Within PBEsol, tetragonal Ga2SbP (P-4m2) is found to have a density ρ of 5.041 g/cm^3, a mean nearest-neighbor separation of 2.459 Å, a Sb–neighbour distance averaged over the 4 closest atoms of 2.593 Å and a P–neighbour distance averaged over the 4 closest atoms of 2.414 Å.